First-principles data

| Crystal | Space group | Method | Result | measured |
|---|---|---|---|---|
| 8H-zinc(II) sulfide | P63mc | Boltzmann equation in the hybrid HSE06 | fractional contribution of the wave-like channel to κ_ph at T = 300 K (BTE, HSE06 force constants) 1.35 %; ratio of κ_L along the most conductive direction to that along the least conductive at 300 K (Boltzmann transport, HSE06) 1.35; smallest eigenvalue of the HSE06 κ_l tensor at 300 K 23.3 W/(m K); HSE06-BTE average phonon linewidth normalized by frequency at 300 K 1.93 % | - |
| CuMg2InS4 | I-42m | Boltzmann equation in the hybrid HSE06 | fractional contribution of the wave-like channel to κ_ph at T = 300 K (BTE, HSE06 force constants) 2.68 %; ratio of κ_L along the most conductive direction to that along the least conductive at 300 K (Boltzmann transport, HSE06) 1.23; smallest eigenvalue of κ_lat (HSE06, phonon BTE, T = 300 K) 6.57 W/(m K); HSE06-BTE average phonon linewidth normalized by frequency at 300 K 2.49 %; Tr(κ_ph)/3 at 300 K at the HSE06 level 7.6 W/(m K) | - |
| CuHg2AlTe4 | Pmn21 | Boltzmann equation in the hybrid HSE06 | fractional contribution of the wave-like channel to κ_ph at T = 300 K (BTE, HSE06 force constants) 5.58 %; κ_lat anisotropy (most conductive over least conductive direction) at T = 300 K in HSE06 1.47; smallest eigenvalue of the HSE06 κ_l tensor at 300 K 1.14 W/(m K); HSE06 average phonon linewidth-to-frequency ratio at 300 K 3.6 %; average κ_L at 300 K (HSE06, BTE) 1.43 W/(m K) | - |
| cotunnite hafnium dioxide | - | Boltzmann equation in the hybrid HSE06 | fractional contribution of the wave-like channel to κ_ph at T = 300 K (BTE, HSE06 force constants) 6.82 %; ratio of κ_L along the most conductive direction to that along the least conductive at 300 K (Boltzmann transport, HSE06) 1.43; smallest eigenvalue of κ_lat (HSE06, phonon BTE, T = 300 K) 5.70 W/(m K); HSE06-BTE average phonon linewidth normalized by frequency at 300 K 2.32 %; average κ_L at 300 K (HSE06, BTE) 7.04 W/(m K); directionally averaged HSE06 κ_L at 300 K with 20 nm grains 4.3 W/(m K) | HfO2 (monoclinic, P21/c): thermal conductivity = 1.14 W/(m K) |
| ScAlO3 perovskite | Pnma | Boltzmann equation in the hybrid HSE06 | fractional contribution of the wave-like channel to κ_ph at T = 300 K (BTE, HSE06 force constants) 6.00 %; ratio of κ_L along the most conductive direction to that along the least conductive at 300 K (Boltzmann transport, HSE06) 1.16; smallest eigenvalue of κ_lat (HSE06, phonon BTE, T = 300 K) 10.09 W/(m K); HSE06-BTE average phonon linewidth normalized by frequency at 300 K 1.30 %; Tr(κ_ph)/3 at 300 K at the HSE06 level 10.86 W/(m K) | - |
| wolframite-type NiMoO4 | P2/c | Boltzmann equation in the hybrid HSE06 | fractional contribution of the wave-like channel to κ_ph at T = 300 K (BTE, HSE06 force constants) 5.76 %; HSE06 average phonon linewidth-to-frequency ratio at 300 K 2.4 % | - |
| Ti3O3N2 | Cmcm | Boltzmann equation in the hybrid HSE06 | fractional contribution of the wave-like channel to κ_ph at T = 300 K (BTE, HSE06 force constants) 6.00 %; ratio of κ_L along the most conductive direction to that along the least conductive at 300 K (Boltzmann transport, HSE06) 1.24; smallest eigenvalue of the HSE06 κ_l tensor at 300 K 8.90 W/(m K); HSE06-BTE average phonon linewidth normalized by frequency at 300 K 2.80 %; average κ_L at 300 K (HSE06, BTE) 10.31 W/(m K) | - |